Simulation summary

According to r2SCAN, Ni3(O2)4 in R-3 has a mass per unit volume of 5.02 g/cm3, an atomization energy per atom of 3.89 eV atom⁻¹ and an electronic density of states at the Fermi level N(E_F) of 0.30 per eV per atom. At the r2SCAN+U level, CaMn2AsO4 in C2 shows a mass per unit volume of 4.43 g/cm3. According to r2SCAN, KMnS2 (potassium manganese sulfide) in C2/m has a mass per unit volume of 2.65 g/cm3, an E_hull (compound itself excluded from the hull) of 107 meV atom⁻¹ and an atomization energy per atom of 3.57 eV atom⁻¹. According to r2SCAN+D4, W7Sb8Se14 in P3 has a mass per unit volume of 7.12 g/cm3 and an E_hull (compound itself excluded from the hull) of 58 meV atom⁻¹. According to r2SCAN, InGa3As4 (indium gallium arsenide) in Amm2 has a mass per unit volume of 5.080 g/cm3, a nearest-neighbor distance averaged over all atoms of 2.472 Å, a lattice constant a of 4.084 Å, a unit-cell edge length b of 9.889 Å, a cell length c of 10.10 Å and an In–neighbour distance averaged over the 4 closest atoms of 2.603 Å. At the r2SCAN level, Zn2GeSiN4 in I-42m shows a mass per unit volume of 5.573 g/cm3, a nearest-neighbor distance averaged over all atoms of 1.839 Å, a lattice constant a of 4.309 Å, a cell length c of 9.227 Å and an average distance from the N site to its 4 nearest neighbors of 1.916 Å. According to r2SCAN, Pb4CdTe2Se3 in Cm has a mass per unit volume of 7.685 g/cm3, a nearest-neighbor distance averaged over all atoms of 2.909 Å, a lattice constant a of 13.82 Å, a unit-cell edge length b of 6.237 Å, a cell length c of 9.852 Å and a conventional unit cell angle β of 133.2 deg. According to r2SCAN, ZrIn2Zn intermetallic in I4/mmm has a mass per unit volume of 7.774 g/cm3, a nearest-neighbor distance averaged over all atoms of 2.945 Å, a lattice constant a of 4.165 Å, a cell length c of 9.514 Å and an average distance from the Zn site to its 12 nearest neighbors of 3.089 Å.